According to r2SCAN, harmonic, D022-TiGa3 (space group I4/mmm) has a lowest Γ-point optical phonon frequency (r2SCAN, negative if imaginary) of 109 cm^-1, a r2SCAN frequency of the highest-lying Γ phonon before the LO-TO correction of 278 cm^-1, a r2SCAN frequency of the softest cell-doubling mode (imaginary shown as negative) of 79 cm^-1, a largest imaginary phonon frequency (r2SCAN, given as negative, 0 if none) of 0 cm^-1, an ω_max (r2SCAN) of 291 cm^-1 and a first moment of the normalized r2SCAN phonon density of states of 172 cm^-1. At the r2SCAN, harmonic level, C15 ScIr2 (space group Fd-3m, #227) shows a lowest Γ-point optical phonon frequency (r2SCAN, negative if imaginary) of -48 cm^-1, a r2SCAN frequency of the highest-lying Γ phonon before the LO-TO correction of 257 cm^-1, a r2SCAN frequency of the softest cell-doubling mode (imaginary shown as negative) of -35 cm^-1, a largest imaginary phonon frequency (r2SCAN, given as negative, 0 if none) of -48 cm^-1 and an ω_max (r2SCAN) of 257 cm^-1.